Calculated properties

Q: What does r²SCAN give for Hf₃NiRu₂GaAl₂ in Amm2?
A: The unit-cell volume (18 atoms) is 292.0 Å³ and the volume per atom is 16.22 Å³.

Q: What does PBE give for CTiO₄ in I4₁/amd?
A: The unit cell volume is 206.8 Å³ and the number of atoms in the cell is 24.

Q: What does PBEsol give for BaPdO3 in P63mc?
A: The volume of the conventional unit cell is 147.8 Å³ and the number of formula units Z is 2.

Task: estimate the PBEsol result for VPd₁₁ in Cmmm.
Answer: volume of the conventional unit cell 344.3 Å³, number of formula units Z 2 and volume per atom 14.34 Å³

Task: estimate the r²SCAN result for Sr2SeTe in R-3m.
Answer: unit cell volume (hexagonal axes) 409.9 Å³ and number of formula units Z 3

Q: What does rev-vdW-DF2 give for NbMoSe₄ in Cm?
A: The cell volume is 258.5 Å³, the number of formula units Z is 2 and the volume per atom is 21.54 Å³.

Q: What does PET-OMAD-S (machine-learned potential) give for In₆TeO₁₂ in R-3?
A: The cell volume (hexagonal axes) is 712.6 Å³, the number of atoms in the cell is 57 and the volume per atom is 12.50 Å³.

Task: estimate the LDA result for Ba₂BiPbO₆ in C2/m.
Answer: unit cell volume (Z = 2) 310.6 Å³ and volume per atom 15.53 Å³